DFT results

formula; space group; functional; result
Pt₄GaSi₃; Pm; r²SCAN; "Pt–Si nearest-neighbor distance 2.39 angstrom; Pt–Ga nearest-neighbor distance 2.52 angstrom"
ZnMnTe2; P-4m2; r²SCAN+rVV10; "Zn–Te nearest-neighbor distance 2.64 angstrom; Mn–Te nearest-neighbor distance 2.70 angstrom"
Mn₃AlTe₆; Pm; r²SCAN+rVV10; "Al–Te nearest-neighbor distance 2.59 angstrom; Mn–Te nearest-neighbor distance 2.72 angstrom"
Ca₂LaTaO₆; R3̄; r²SCAN; "Ta–O nearest-neighbor distance 2.00 angstrom; Ca–O nearest-neighbor distance 2.32 angstrom; La–O nearest-neighbor distance 2.41 angstrom"